DFT results

Crystal & Space group & Case & Functional & Electronic heat capacity coefficient γ [mJ/(mol K²)] \\
\hline
Al1 Co1 Cu1 Ru1 & F$\bar{4}$3m & (110) facet, 6.1 Å thick film & PBEsol+DMFT & 34.084 \\